Simulation summary

Task: estimate the r2SCAN+D3(BJ)+SOC result for the (100) surface of Cu2GaAsSe4 in I-42m (8.5 Å film) (remark: doubtful: it includes the strain energy of another functional's geometry).
Answer: surface energy 0.67 J/m²

Task: estimate the r2SCAN+rVV10 result for Cs5AsP4Se12 in P42/m, no. 84.
Answer: As-site V_zz -2.60 ×10²¹ V/m², EFG asymmetry parameter η at the As site 0.71, magnitude of e²qQ/h at the As site 19.6 MHz and highest-frequency As NQR line 10.6 MHz

Task: estimate the AM05 result for LaPdSi in P-6m2.
Answer: lowest ω_opt(Γ) (< 0 if imaginary) 97.26 cm^-1

Q: What does r2SCAN+SOC give for LaSc2Fe in P4/mmm?
A: The spin magnetization μ₀M is 0.06 T.

Q: What does DFT-HSE06 give for MgCrSi2O6 in Pbca, no. 61?
A: The largest unsigned sphere-projected magnetic moment among chromium sites is 3.15 Bohr magnetons.

Task: estimate the GW (G0W0 from r2SCAN) result for LiHoS2 in R-3m, no. 166 (remark: 4f levels left out).
Answer: calculated E_gap 3.62 eV

Task: estimate the r2SCAN+rVV10 result for Al2SbAs in I-42d.
Answer: cell volume per atom 25.8 A^3/atom

Task: estimate the r2SCAN+U result for TiV2O6 in Cm, no. 8 (at 600 K).
Answer: Λ_median of heat-carrying phonons 23 nm, median v_g (heat carriers) 3.9 km s⁻¹ and median τ of heat-carrying phonons 4.1 ps